First-principles data

monoclinic Ta3V (P2/m, #10); r²SCAN; resistivity at 300 K: 26.7 μΩ cm
trigonal Ir2NiO9Sr3 (P-3m1, #164); r2SCAN+U; magnetisation: 0.38 T; spin polarisation at Fermi level: -100 %
orthorhombic Mo2Ni3Pd3W (Pmmn, #59), (001) surface, non-spin-polarized; r²SCAN; work function: 5.10 eV
non-crystalline Se-Sb-Si-Ge (22 at.% Sb, 19 at.% Si and 12 at.% Ge, balance Se); r2SCAN+rVV10 (remark: a learned potential made the glass); density: 4.303 g/cm³; Young's modulus: 21.2 GPa; mean coordination: 2.86; mean bond length: 2.483 Å; formation energy: -0.194 eV/atom
monoclinic Ba4O12ScU3 (C2/m, #12); r2SCAN+U; electron density of states mass: 2.4 m_e; effective density of conduction states at 300 K: 9.5e+19 per cm³; distance to the next conduction band of its spin: 0.03 eV; distance to the conduction bottom of the other spin: 0.20 eV; hole mass: 14 m_e; hole density of states mass: 5.4 m_e
rhombohedral AuBr2Na (R-3m, #166); LDA; mean electron mass: 0.42 electron masses
monoclinic IrLi5O4 (C2/m, #12); r²SCAN; net moment: 0.00 μB per atom
monoclinic AsRu2SbV2 (Pm, #6), 121Sb Mössbauer spectrum; r²SCAN; mean isomer shift against InSb: 2.81 mm/s
Ba2LaSbO6 (R-3); GGA-PBEsol; lowest optical phonon at the zone centre (negative if imaginary): 35.78 cm⁻¹; mean electronic relative permittivity: 4.411; long-wavelength refractive index (mean over directions): 2.100; birefringence (extraordinary less ordinary index): -0.029
rhombohedral AlAsSeZn (R3m, #160); PET-OMat-S (machine-learned potential); elastic constant C44: 30.73 GPa; Poisson's ratio (Hill average): 0.260; longitudinal speed of sound in a polycrystal: 4.939 km/s; transverse speed of sound in a polycrystal: 2.813 km/s; elastic Debye temperature: 324.7 K
monoclinic Ga2Sn3Sr2 (C2/m, #12); r²SCAN; absorption of a small sphere in water (400 to 700 nm): 11 μm²/μm³; absorption of a small sphere in water (700 to 1350 nm): 3.9 μm²/μm³
trigonal CaO8S2Sr (P-3m1, #164); r²SCAN; hole mass (in the ab plane): 2.0 m_e
Cs4RbBr5 (Immm); r2SCAN+rVV10; elastic constant (C11): 21.8 GPa; elastic constant (C12): 3.1 GPa; elastic constant (C13): 17.2 GPa; elastic constant (C22): 35.5 GPa; elastic constant (C23): 3.1 GPa; elastic constant (C33): 22.4 GPa
rhombohedral Cl12La7P (R-3, #148); r2SCAN+rVV10; energy of formation: -2.47 eV per atom
Ti2RuZn (P4/mmm); r²SCAN; absorption of a small sphere in water (400 to 700 nm): 11 μm²/μm³; absorption of a small sphere in water (700 to 1350 nm): 3.2 μm²/μm³
monoclinic lanthanum dititanate, V_La center, Wyckoff position 2a (0.23, 0.59, 0.4); r2SCAN with HSE06 band edges (remark: further charges may be stable); unpaired electrons (charge +3): 0.00; unpaired electrons (charge +2): 1; unpaired electrons (charge +1): 0.00; unpaired electrons (charge -1): 0.00; unpaired electrons (charge -3): 0.00
rhombohedral HfO6Sr4 (R-3c, #167), for T = 600 K; r²SCAN; lattice thermal conductivity within one 100 nm grain (a): 1.4 W/(m K); lattice thermal conductivity within one 100 nm grain (b): 1.4 W/(m K); lattice thermal conductivity within one 100 nm grain (c): 1.9 W/(m K)
orthorhombic AlIn2N5Sc2 (Imm2, #44); HSE06; calculated band gap: 2.74 eV
tetragonal Fe2PdRh9 (P4/mmm, #123); r²SCAN; electrons per atom (filled shells, Fe 3d): 6.4; band centre from the Fermi level (filled shells, Fe 3d): -3.62 eV; electrons per atom (filled shells, Rh 4d): 8.2; band centre from the Fermi level (filled shells, Rh 4d): -2.82 eV; electrons per atom (filled shells, Pd 4d): 9.1; band centre from the Fermi level (filled shells, Pd 4d): -3.40 eV
hexagonal HfS8V4 (P63/mmc, #194); r²SCAN; energy of formation: -1.25 eV per atom
rhombohedral Cd3S3SeSn (R3m, #160), in the Pb3SnS3Se lattice; PET-OMAD-S (machine-learned potential); lowest optical phonon at the zone centre (negative if imaginary): -42.29 cm⁻¹
tetragonal PdRuSc4 (P4/mmm, #123); r²SCAN; quadrupole coupling size (Pd): 37.3 MHz; highest NQR line (Pd): 11.2 MHz
orthorhombic Ba2MnTe3 (Pnma, #62), (101) surface; r²SCAN; surface energy: 0.38 J/m²
monoclinic Ag2InMg2 (C2/c, #15); r²SCAN; permittivity at 633 nm (ε1): -13; permittivity at 633 nm (ε2): 29
hexagonal Ag2In3Mg3Ni (P-62m, #189); r²SCAN; states at the Fermi level: 0.35 per eV per atom
monoclinic NPtV3 (C2/m, #12); r²SCAN; volume: 11.9 Å³ per atom
monoclinic CrF4In (C2/c, #15); r2SCAN+U; electrons per atom (filled shells, In 5s): 1.7; band centre from the valence band top (filled shells, In 5s): -2.11 eV; electrons per atom (filled shells, In 5p): 0.6; band centre from the valence band top (filled shells, In 5p): -4.30 eV; electrons per atom (filled shells, Cr 3d): 3.9; band centre from the valence band top (filled shells, Cr 3d): -4.17 eV
tetragonal AlIn2LaMg (I-4m2, #119); r²SCAN; colour CIELAB (L*): 81; colour CIELAB (a*): 1; colour CIELAB (b*): 0.00; colour CIELAB (C*): 1
orthorhombic Eu (europium) (Cmme, #67); r²SCAN; largest spin moment within a sphere: 7.28 μB [experimental value: Eu (bcc, Im-3m): ordered moment = 5.9 μB (for Eu, helicoidal structure)]
monoclinic Ga7InN8 (Cm, #8); r²SCAN; band gap's slope at 300 K (by thermal expansion): -0.08 meV/K; band gap's zero point shift (by thermal expansion): -44 meV; band gap's shift at 300 K (by thermal expansion): -55 meV
scheelite-type scandium vanadate, H_i center; r2SCAN with HSE06 band edges; unpaired electrons (charge +1): 0.00; unpaired electrons (charge 0): 1
tetragonal BiEu2Rb2Sb (P4mm, #99); r2SCAN+rVV10; sizes of spin moments (with spin-orbit coupling, Eu): 6.89 μB; net spin moment (with spin-orbit coupling): 13.97 μB per formula unit